DFT results

nickel iron gallium oxide (NiFeGaO4) in P4122, #91 was studied in r2SCAN+U, where its principal EFG component V_zz at the Ga site equals 1.36 ×10²¹ V/m², its asymmetry parameter of the electric field gradient at Ga equals 0.89, its magnitude of e²qQ/h at the Ga site equals 5.61 MHz and its highest ν_NQR(Ga) equals 3.15 MHz.

Within r2SCAN, Ir4GeSi3 in Pm is found to have a principal EFG component V_zz at the Ge site of -8.29 ×10²¹ V/m², an asymmetry parameter of the electric field gradient at Ge of 0.10, a magnitude of e²qQ/h at the Ge site of 39.3 MHz and a highest ν_NQR(Ge) of 6.55 MHz.

KMgCl2F in P4/mmm, #123 was studied in r2SCAN, where its principal EFG component V_zz at the K site equals 0.53 ×10²¹ V/m², its asymmetry parameter of the electric field gradient at K equals 0.00, its magnitude of e²qQ/h at the K site equals 0.779 MHz, its highest ν_NQR(K) equals 0.390 MHz, its principal EFG component V_zz at the Mg site equals -3.28 ×10²¹ V/m² and its asymmetry parameter of the electric field gradient at Mg equals 0.00.

Within r2SCAN, scandium platinum phosphide (Sc2PtP) in Amm2, #38 is found to have a principal EFG component V_zz at the P site of -2.99 ×10²¹ V/m² and an asymmetry parameter of the electric field gradient at P of 0.00.